Formula	Symmetry	Functional	Result
monoclinic AuGa3Pt2	C2	DFT (PBEsol)	volume of the conventional unit cell 207.8 Å³; number of atoms in the cell 12; volume per atom 17.32 Å³
monoclinic ordered TiTa0.5Nb0.5Cu4	C2/m	PET-OMat-S (machine-learned potential)	volume of the conventional unit cell (24 atoms) 325.3 Å³
apatite-type Ba5FMn3O12	-	r2SCAN+U	volume of the conventional unit cell 733.3 Å³; number of formula units Z 2
rhombohedral As4BiGa4In4Sb3	R3m	DFT (PBEsol)	volume of the conventional unit cell (hexagonal axes) 1382 Å³; number of formula units Z 3
Y2OsNiSi4	Pm	DFT (PBEsol)	volume of the conventional unit cell 133.8 Å³; number of atoms in the cell 8
C28F14S2	P-1	r2SCAN+D3(BJ)	volume of the conventional unit cell (88 atoms) 1064 Å³; volume per atom 12.10 Å³
Pt2GaO6	P42/mnm	DFT (PBEsol)	volume of the conventional unit cell (Z = 2) 188.5 Å³
Mg5STe4	R3m	DFT (PBEsol)	volume of the conventional unit cell (hexagonal axes) 930.4 Å³; number of formula units Z 3
tetragonal Pd2ZnZr	I4/mmm	DFT (r2SCAN)	volume of the conventional unit cell 128.3 Å³; number of formula units Z 2
tetragonal PdSr2	I4/mmm	hybrid DFT (HSE06)	volume of the conventional unit cell 213.9 Å³; number of formula units Z 2
trigonal Ir3KO6	P-31m	DFT (r2SCAN)	volume of the conventional unit cell 161.7 Å³; number of atoms in the cell 10
zinc gallium oxide spinel	-	GFN1-xTB (tight binding)	volume of the conventional unit cell (56 atoms) 654.3 Å³